Calculations on V_Ge in FeSi-type RuGe (at the chemical potential limit most favorable to the defect) with r²SCAN with HSE06 band edges yield a formation energy with Fermi level at valence band top (charge 0) of 1.81 eV, a formation energy with Fermi level at valence band top (charge -1) of 2.06 eV and a formation energy with Fermi level at valence band top (charge -2) of 2.48 eV.
With r²SCAN with HSE06 band edges, we obtain for Cl_O in gamma-BiB3O6 (4e site at (0.23, 0.58, 0.94), most favorable growth conditions for the defect) (remark: further charges may be stable) a formation energy with Fermi level at valence band top (charge +1) of -0.76 eV and a formation energy with Fermi level at valence band top (charge 0) of 3.12 eV.
Calculations on N_O in Pb2O3 (P21/c, monoclinic) (Wyckoff 4e, x = 0.06, y = 0.07, z = 0.36, equilibrated with the competing phases the compound would decompose into) with r²SCAN with HSE06 band edges (remark: further charges may be stable) yield a formation energy with Fermi level at valence band top (charge +1) of 4.24 eV and a formation energy with Fermi level at valence band top (charge -1) of 5.80 eV.
With r²SCAN+rVV10 with HSE06 band edges, we obtain for Pd-site Nd in Pd(IO₃)₂ (Pbca) (chemical potentials set by the host's decomposition products) (remark: further charges may be stable) a formation energy with Fermi level at valence band top (charge +1) of 0.32 eV and a formation energy with Fermi level at valence band top (charge 0) of 2.37 eV.
Calculations on interstitial Zn in Mg5ZnO6 (C2/m) (in the growth that favours it most) with r²SCAN with HSE06 band edges (remark: further charges may be stable) yield a formation energy with Fermi level at valence band top (charge +2) of 0.22 eV, a formation energy with Fermi level at valence band top (charge +1) of 4.11 eV and a formation energy with Fermi level at valence band top (charge 0) of 8.66 eV.
Calculations on Nd_Mo in NdMoO4Br (P-1, triclinic) (2i site at (0.27, 0.59, 0.63), under the growth conditions most favorable for the defect) with r²SCAN with HSE06 band edges (remark: further charges may be stable) yield a formation energy with Fermi level at valence band top (charge -1) of 8.07 eV, a formation energy with Fermi level at valence band top (charge -2) of 9.55 eV and a formation energy with Fermi level at valence band top (charge -3) of 10.96 eV.
With r²SCAN with HSE06 band edges, we obtain for S vacancy in AgBiS2 (R-3m) (in the growth that favours it most) (remark: further charges may be stable) a formation energy with Fermi level at valence band top (charge +2) of 0.15 eV, a formation energy with Fermi level at valence band top (charge +1) of 0.91 eV and a formation energy with Fermi level at valence band top (charge 0) of 1.25 eV.
Calculations on Ba_In in zinc-blende InP (at the chemical potential limit most favorable to the defect) with r²SCAN+rVV10 with HSE06 band edges yield a formation energy with Fermi level at valence band top (charge +1) of 2.56 eV, a formation energy with Fermi level at valence band top (charge 0) of 2.98 eV and a formation energy with Fermi level at valence band top (charge -1) of 3.78 eV.
Calculations on N_i in Y2(CN2)3 (C2/m, monoclinic) (at the chemical potentials of the host's decomposition phases) with r²SCAN with HSE06 band edges (remark: further charges may be stable) yield a formation energy with Fermi level at valence band top (charge -3) of 12.01 eV.
With r²SCAN with HSE06 band edges, we obtain for Vac_Bi in Bi25VO40 (C2, monoclinic) (growth environment most conducive to this defect, lattice site 4c (0.25, 0.05, 0.43)) a formation energy with Fermi level at valence band top (charge +3) of 1.53 eV, a formation energy with Fermi level at valence band top (charge +2) of 1.91 eV and a formation energy with Fermi level at valence band top (charge -3) of 5.71 eV.
Calculations on Pt_i in anatase (TiO2) (at the chemical potential limit most favorable to the defect) with r²SCAN with HSE06 band edges (remark: further charges may be stable) yield a formation energy with Fermi level at valence band top (charge +5) of -6.45 eV, a formation energy with Fermi level at valence band top (charge +4) of -6.01 eV, a formation energy with Fermi level at valence band top (charge +3) of -3.61 eV and a formation energy with Fermi level at valence band top (charge +2) of -2.39 eV.
With r²SCAN with HSE06 band edges, we obtain for Cd on Zn's site in MgCd2ZnO4 (Imma) (in the growth that favours it most) a formation energy with Fermi level at valence band top (charge 0) of 0.07 eV.
Calculations on Cl vacancy in RbCdCl3 (Pnma) (site 4c at 0.33 0.25 0.5, in the growth that favours it most) with r²SCAN+rVV10 with HSE06 band edges yield a formation energy with Fermi level at valence band top (charge +1) of -2.29 eV, a formation energy with Fermi level at valence band top (charge 0) of 1.77 eV and a formation energy with Fermi level at valence band top (charge -1) of 5.06 eV.
Calculations on B_Si in Os2Si3 (Pbcn, orthorhombic) (8d site (0.18, 0.06, 0.59), growth conditions most favorable to the defect) with r²SCAN with HSE06 band edges yield a formation energy with Fermi level at valence band top (charge 0) of 1.92 eV and a formation energy with Fermi level at valence band top (charge -1) of 1.92 eV.
With r²SCAN+rVV10 with HSE06 band edges, we obtain for interstitial H in MgHgSe2 (P-4m2) (in the growth that favours it most) a formation energy with Fermi level at valence band top (charge +1) of 0.31 eV, a formation energy with Fermi level at valence band top (charge 0) of 1.81 eV and a formation energy with Fermi level at valence band top (charge -1) of 3.59 eV.
Calculations on Zr_Pr in Cs3Pr2PmS6 (C2/m, monoclinic) (at the chemical potential limit most favorable to the defect) with r²SCAN+rVV10 with HSE06 band edges (remark: further charges may be stable) yield a formation energy with Fermi level at valence band top (charge +1) of -1.94 eV, a formation energy with Fermi level at valence band top (charge 0) of 0.70 eV and a formation energy with Fermi level at valence band top (charge -1) of 4.14 eV.
With r²SCAN with HSE06 band edges, we obtain for N_i in Ca3AlN3 (P21/c, monoclinic) (at the chemical potential limit most favorable to the defect) (remark: further charges may be stable) a formation energy with Fermi level at valence band top (charge +1) of 1.47 eV, a formation energy with Fermi level at valence band top (charge 0) of 2.54 eV, a formation energy with Fermi level at valence band top (charge -1) of 3.90 eV and a formation energy with Fermi level at valence band top (charge -3) of 9.77 eV.
Calculations on Si_Ga in Ga2Te3 (Cc, monoclinic) (4a site at x = 0.03, y = 0.25, z = 0.5, growth conditions giving the lowest defect formation energy) with r²SCAN+rVV10 with HSE06 band edges (remark: further charges may be stable) yield a formation energy with Fermi level at valence band top (charge +1) of 0.14 eV, a formation energy with Fermi level at valence band top (charge 0) of 1.19 eV and a formation energy with Fermi level at valence band top (charge -1) of 2.11 eV.
With r²SCAN with HSE06 band edges, we obtain for Cd on Ag's site in cubic Ag2O (Pn-3m) (in equilibrium with the phases into which the crystal would decompose) (remark: further charges may be stable) a formation energy with Fermi level at valence band top (charge +1) of 0.77 eV and a formation energy with Fermi level at valence band top (charge 0) of 1.76 eV.
With r²SCAN with HSE06 band edges, we obtain for V_O in La2Ag2O2TeSe (P4mm, tetragonal) (at the chemical potential limit most favorable to the defect) (remark: further charges may be stable) a formation energy with Fermi level at valence band top (charge +2) of 0.51 eV, a formation energy with Fermi level at valence band top (charge +1) of 1.36 eV and a formation energy with Fermi level at valence band top (charge 0) of 3.16 eV.
Calculations on V_Cd in Cd4ZnSe5 (R3m, rhombohedral) (3a site at x = 0, y = 0, z = 0.2, growth conditions giving the lowest defect formation energy) with r²SCAN+rVV10 with HSE06 band edges yield a formation energy with Fermi level at valence band top (charge +2) of 1.61 eV, a formation energy with Fermi level at valence band top (charge -1) of 2.23 eV and a formation energy with Fermi level at valence band top (charge -2) of 3.17 eV.
Calculations on Cd on Ag's site in stannite Ag2CdGeSe4 (I-42m) (in the growth that favours it most) with r²SCAN+rVV10 with HSE06 band edges (remark: further charges may be stable) yield a formation energy with Fermi level at valence band top (charge +1) of -0.40 eV and a formation energy with Fermi level at valence band top (charge 0) of 0.47 eV.
With r²SCAN with HSE06 band edges, we obtain for Be vacancy in SrBe2N2 (I4/mcm) (in the growth that favours it most) a formation energy with Fermi level at valence band top (charge +4) of 0.99 eV, a formation energy with Fermi level at valence band top (charge +3) of 1.08 eV, a formation energy with Fermi level at valence band top (charge 0) of 3.30 eV, a formation energy with Fermi level at valence band top (charge -1) of 4.74 eV and a formation energy with Fermi level at valence band top (charge -2) of 6.55 eV.
With r²SCAN+rVV10 with HSE06 band edges, we obtain for Te_Cd in Mg2CdTe3 (Cc, monoclinic) (at the chemical potential limit most favorable to the defect) a formation energy with Fermi level at valence band top (charge +2) of 0.65 eV, a formation energy with Fermi level at valence band top (charge +1) of 0.95 eV, a formation energy with Fermi level at valence band top (charge 0) of 1.73 eV, a formation energy with Fermi level at valence band top (charge -1) of 3.54 eV and a formation energy with Fermi level at valence band top (charge -2) of 5.40 eV.
With r²SCAN+rVV10 with HSE06 band edges, we obtain for V_S in Ba2BiInS5 (Cmc21, orthorhombic) (4a site at x = 0, y = 0.5, z = 0.91, growth conditions giving the lowest defect formation energy) (remark: further charges may be stable) a formation energy with Fermi level at valence band top (charge +2) of -0.70 eV, a formation energy with Fermi level at valence band top (charge +1) of 0.58 eV and a formation energy with Fermi level at valence band top (charge 0) of 1.37 eV.
Calculations on V_Zn in Zn2Si2As3P (C2, monoclinic) (at the chemical potential limit most favorable to the defect) with r²SCAN with HSE06 band edges (remark: further charges may be stable) yield a formation energy with Fermi level at valence band top (charge +2) of 2.67 eV, a formation energy with Fermi level at valence band top (charge 0) of 2.45 eV, a formation energy with Fermi level at valence band top (charge -1) of 2.57 eV and a formation energy with Fermi level at valence band top (charge -2) of 3.00 eV.
Calculations on Fe_Pt in BaPtCl6 (C2/c, monoclinic) (at the chemical potentials of the host's decomposition phases) with r²SCAN+rVV10 with HSE06 band edges yield a formation energy with Fermi level at valence band top (charge +1) of 0.70 eV, a formation energy with Fermi level at valence band top (charge 0) of 1.32 eV, a formation energy with Fermi level at valence band top (charge -1) of 2.69 eV and a formation energy with Fermi level at valence band top (charge -2) of 6.38 eV.
With r²SCAN with HSE06 band edges, we obtain for Al_Zn in ZnBe3Se4 (P-43m, cubic) (at the chemical potential limit most favorable to the defect) a formation energy with Fermi level at valence band top (charge +1) of -1.62 eV, a formation energy with Fermi level at valence band top (charge 0) of 1.89 eV and a formation energy with Fermi level at valence band top (charge -1) of 5.16 eV.
With r²SCAN with HSE06 band edges, we obtain for Al on Ge's site in rutile GeO2 (P42/mnm) (in the growth that favours it most) (remark: further charges may be stable) a formation energy with Fermi level at valence band top (charge 0) of 1.50 eV and a formation energy with Fermi level at valence band top (charge -1) of 2.21 eV.
With r²SCAN with HSE06 band edges, we obtain for C on N's site in Be2PN3 (Cmc21) (site 4a at 0 0.35 0.86, in the growth that favours it most) a formation energy with Fermi level at valence band top (charge +1) of 1.59 eV, a formation energy with Fermi level at valence band top (charge 0) of 2.16 eV and a formation energy with Fermi level at valence band top (charge -1) of 4.04 eV.
With r²SCAN+rVV10 with HSE06 band edges, we obtain for N_O in GeO (Pca21, orthorhombic) (at the chemical potential limit most favorable to the defect) (remark: further charges may be stable) a formation energy with Fermi level at valence band top (charge 0) of 1.64 eV and a formation energy with Fermi level at valence band top (charge -1) of 2.25 eV.
With r²SCAN with HSE06 band edges, we obtain for interstitial O in Y3BiO7 (P-1) (in equilibrium with the phases into which the crystal would decompose) a formation energy with Fermi level at valence band top (charge +2) of -0.15 eV, a formation energy with Fermi level at valence band top (charge 0) of 1.29 eV, a formation energy with Fermi level at valence band top (charge -1) of 3.68 eV and a formation energy with Fermi level at valence band top (charge -2) of 4.93 eV.